First-principles data

1. lanthanum yttrium iron nitride La₂YFeN₄ [Pmmm]: r2SCAN volume of the unit cell (Z = 1) 119.8 Å³, volume per atom 14.97 Å³
2. yttrium copper germanide YCuGe [P6₃/mmc]: r2SCAN volume of the unit cell 114.7 Å³, number of atoms in the cell 6
3. Al₅PAsSb₃ [R3m]: r2SCAN volume of the unit cell (hexagonal axes, 30 atoms) 786.5 Å³
4. magnesium zinc selenide MgZnSe₂ [R3̄m]: r2SCAN volume of the unit cell (hexagonal axes) 235.6 Å³, number of formula units Z 3, volume per atom 19.63 Å³
5. (CH₃N₂S)(SCN) [P1]: r2SCAN+D4 volume of the unit cell (Z = 1) 142.2 Å³, volume per atom 14.22 Å³
6. sodium palladium carbide Na₂PdC₂ [P3̄m1]: SevenNet-0 (machine-learned potential) volume of the unit cell (5 atoms) 91.92 Å³
7. Mn-Fe-Pt-Ni compound MnFePtNi [Pmmm]: PBEsol volume of the unit cell (4 atoms) 49.02 Å³, volume per atom 12.25 Å³
8. rhenium germanide ReGe₂ [I4/mmm]: PBEsol volume of the unit cell (Z = 2) 88.20 Å³, volume per atom 14.70 Å³
9. Mg-Mo-Al compound Mg₃Mo₂Al₁₈ [Fd3̄m]: r2SCAN volume of the unit cell 3089 Å³, number of atoms in the cell 184
10. Na₄H₄TeSSe₂ [Cm]: r2SCAN volume of the unit cell (24 atoms) 484.4 Å³
11. titanium zinc silicide TiZn₂Si [P4/mmm]: HSE06 volume of the unit cell 56.84 Å³, number of formula units Z 1, volume per atom 14.21 Å³
12. indium gallium aluminum phosphide In₃GaAlP₅ [Cm]: PET-OMat-S+D3(BJ) (machine-learned potential) volume of the unit cell 464.8 Å³, number of atoms in the cell 20
13. Y₅AgSeS₃ [Cm]: PBEsol volume of the unit cell (Z = 2) 433.9 Å³
14. LaCuOSe [P4/nmm]: PBEsol volume of the unit cell (8 atoms) 139.4 Å³
15. Lu(SeO₃)F [P2₁/m]: r2SCAN+rVV10 volume of the unit cell (Z = 2) 188.6 Å³
16. Rb4F3Br [Pmmm]: HSE06 volume of the unit cell 228.1 Å³, number of formula units Z 1, volume per atom 28.51 Å³
17. AuGa [P-6m2]: N12 volume of the unit cell (2 atoms) 37.95 Å³, volume per atom 18.98 Å³
18. Nb₄SSe₇ [Pm]: PBE+D3(BJ) volume of the unit cell 251.5 Å³, number of atoms in the cell 12
19. Mg₄InGaSb₂N₈ [Pm]: PBEsol volume of the unit cell 214.3 Å³, number of formula units Z 1, volume per atom 13.39 Å³
20. silver gold oxide Ag₃Au₃O₄ [R3̄m]: MACE-MPA-0 (machine-learned potential) volume of the unit cell (hexagonal axes, 30 atoms) 524.2 Å³, volume per atom 17.47 Å³
21. GeOsS [P2₁2₁2₁]: r2SCAN+rVV10 volume of the unit cell (12 atoms) 191.5 Å³
22. TlMn₃(BO₃)₄ [C2]: r2SCAN+U volume of the unit cell (40 atoms) 400.8 Å³, volume per atom 10.02 Å³
23. Au-Ag-Zn compound AuAg₅Zn₆ [C2/m]: PBEsol volume of the unit cell (Z = 2) 364.4 Å³
24. NaCdCO₃F [P6̄m2]: BLYP volume of the unit cell 99.03 Å³, number of formula units Z 1